| formula | space group | system | theory | binding energy relative to the Fermi level [eV] | core-level shift [eV] | core-level shift excluding final-state screening [eV] | final-state screening contribution to the chemical shift [eV] |
|---|---|---|---|---|---|---|---|
| dizirconium silicide | No. 140 | Zr 3d core level, reference: zirconium, in space group 194 | r²SCAN | 178.49 | -0.31 | -0.46 | 0.15 |